DFT results

crystal & symmetry & theory & remark & result \\
\hline
Tl2Au2ThTe4 & C2/m & r2SCAN+rVV10 & - & total magnetic moment 0.00 μB/formula unit \\
Cr(OH)F & P2_12_12_1 & r2SCAN+U & - & net moment m per formula unit 0.00 μ_B \\
Sr16V12O39 & P1 & r2SCAN meta-GGA & the magnetic order is undecided & magnetic moment 0.77 μB per formula unit \\
AcTe & Fm-3m & r2SCAN+rVV10 & - & magnetic moment 0.00 μB/formula unit \\
Mn2SeTe & P3m1 & rev-vdW-DF2 & not the ground state & magnetic moment 9.90 μB per formula unit \\
CaTeCl6 & R-3 & r2SCAN+rVV10 & - & total magnetic moment per formula unit 0.00 μB \\
Gd2Ta2C3 & R-3m & r2SCAN+rVV10 & - & magnetic moment per formula unit 0.00 μB \\
Ca2HoTaO6 & P2_1/c & HSE06 hybrid DFT & 4f moments left out & magnetic moment 0.00 μB/formula unit \\
Ca6N3HBr2 & P-3m1 & r2SCAN meta-GGA & - & total magnetic moment 0.00 μB per formula unit \\
TiReSeTe3 & P3m1 & DFT-LDA & doubtful & net moment m per formula unit 0.00 μ_B \\
TiReFeRh & P4mm & DFT-LDA & doubtful; another spin order may be lower & magnetic moment 1.12 μB per formula unit \\
Zr3C & P-3m1 & r2SCAN+rVV10 & - & magnetic moment per formula unit 0.00 μB \\
AgBiO2 & P21/m & optB86b-vdW & - & magnetic moment 0.00 μB per formula unit \\
Fe3Ir8 & C2/m & r2SCAN meta-GGA & - & magnetic moment per formula unit 9.81 μB \\
In2MoS2 & R3m & r2SCAN+rVV10 & - & total spin moment per formula unit 0.00 μB \\
YCo2Zn & R3m & r2SCAN meta-GGA & another spin order may be lower & total spin moment per formula unit 2.83 μB \\
Ge2VSbTe5 & P3m1 & DFT-LDA & another spin order may be lower & magnetic moment per formula unit 2.05 μB \\
Y3Pd2In2 & Cmmm & r2SCAN meta-GGA & - & total spin moment 0.12 μB per formula unit \\
RbGeBr3 & R3c & HSE06+D3 & - & total magnetic moment 0.00 μB per formula unit \\
LuSmIn2 & Fm-3m & DFT (PBE) & not the ground state & magnetic moment 6.00 μB per formula unit \\
MgCd11Zn4Se16 & I-42m & r2SCAN+rVV10 & - & net moment m per formula unit 0.00 μ_B \\
Hg2MoO4 & C2/c & r2SCAN meta-GGA & - & total spin moment 0.00 μB/formula unit \\
Pa2NiSbP & P6_3/mmc & r2SCAN meta-GGA & - & total spin moment 0.00 μB per formula unit \\
Pb2BrF3 & C2/m & r2SCAN meta-GGA & - & magnetic moment 0.00 μB per formula unit \\